{"compound": "Ni3ZnNb2O9", "space_group": "P3c1", "method": "PBE+U", "unit cell volume (Z = 2) [Å³]": 333.3}
{"compound": "Ba-Ni-Zn compound Ba4NiZn", "space_group": "P4/mmm, no. 123", "method": "r²SCAN", "volume of the unit cell (6 atoms) [Å³]": 242.4}
{"compound": "ZrAuTl", "space_group": "P4/nmm", "method": "r²SCAN", "cell volume V (Z = 2) [Å³]": 132.5}
{"compound": "NiAs-type aluminium arsenide", "method": "HSE06", "volume of the conventional unit cell (Z = 2) [Å³]": 72.01}
{"compound": "cubic caesium tin bromide", "space_group": "Pm-3m, no. 221", "method": "PET-OMat-S (machine-learned potential)", "unit cell volume [Å³]": 205.6, "number of atoms in the cell": 5}
{"compound": "Ba4Zr3O10 (barium zirconium oxide)", "space_group": "I4/mmm, no. 139", "method": "MACE-MPA-0 (machine-learned potential)", "conventional cell volume (34 atoms) [Å³]": 555.1}
{"compound": "Mg2SnIrSbO8", "space_group": "C2, no. 5", "method": "HSE06", "unit-cell volume (Z = 2) [Å³]": 308.1}
{"compound": "TbOH", "space_group": "F-43m, no. 216", "method": "PBE", "unit cell volume [Å³]": 152.2, "number of atoms in the cell": 12}
{"compound": "nickelous hydroxide (Ni(OH)2)", "space_group": "P-3m1, no. 164", "method": "r2SCAN+U+rVV10", "unit cell volume (Z = 1) [Å³]": 37.80, "volume per atom [Å³]": 7.560}
{"compound": "NdMg6Pt3", "space_group": "P-6m2", "method": "r²SCAN", "volume of the conventional unit cell [Å³]": 206.4, "number of formula units Z": 1}
{"compound": "LiZnAlTeO6", "space_group": "Pna21, no. 33", "method": "r²SCAN", "unit cell volume (Z = 4) [Å³]": 406.0, "volume per atom [Å³]": 10.15}
{"compound": "Cd2ZnTe3", "space_group": "P3m1", "method": "bond-order (force field)", "volume of the conventional unit cell [Å³]": 190.5, "number of formula units Z": 1}
{"compound": "V4WC4P", "space_group": "R-3m", "method": "PBEsol", "cell volume V (hexagonal axes) [Å³]": 299.1, "number of formula units Z": 3}
{"compound": "Ba2MoSnAs4", "space_group": "P1", "method": "r²SCAN", "unit-cell volume [Å³]": 448.8, "number of atoms in the cell": 16}
{"compound": "Cs4Sn3PbSb4", "space_group": "P3m1", "method": "r²SCAN", "volume of the unit cell [Å³]": 505.6, "number of atoms in the cell": 12}
{"compound": "ScTi3Sb2", "space_group": "I4mm", "method": "r²SCAN", "volume of the conventional unit cell (12 atoms) [Å³]": 240.8, "volume per atom [Å³]": 20.07}
{"compound": "Ba2In2O5", "space_group": "Ima2", "method": "SevenNet-0 (machine-learned potential)", "unit cell volume [Å³]": 638.8, "number of atoms in the cell": 36}
{"compound": "Cu2SO", "space_group": "Fmmm, no. 69", "method": "LDA", "volume of the conventional unit cell [Å³]": 430.7, "number of formula units Z": 8}
{"compound": "Ti-W-Co compound Ti5WCo4", "space_group": "P4/mmm, no. 123", "method": "PBEsol", "unit-cell volume [Å³]": 132.4, "number of atoms in the cell": 10}
{"compound": "Pb2SeS3", "space_group": "Pm, no. 6", "method": "SG4", "unit-cell volume [Å³]": 161.1, "number of formula units Z": 1}
{"compound": "TiWSi (titanium tungsten silicide)", "space_group": "P3m1, no. 156", "method": "PBEsol", "unit cell volume [Å³]": 46.87, "number of atoms in the cell": 3}
{"compound": "Y-Ag compound YAg2", "space_group": "I4/mmm, no. 139", "method": "r2SCAN+rVV10", "conventional cell volume [Å³]": 125.2, "number of formula units Z": 2, "volume per atom [Å³]": 20.87}
{"compound": "CuGeBiSe", "space_group": "R3m, no. 160", "method": "MACE-MPA-0 (machine-learned potential)", "cell volume V (hexagonal axes) [Å³]": 320.1, "number of formula units Z": 3}
{"compound": "Cu2In2Se2TeS", "space_group": "P1, no. 1", "method": "PBEsol", "volume of the conventional unit cell (8 atoms) [Å³]": 196.1}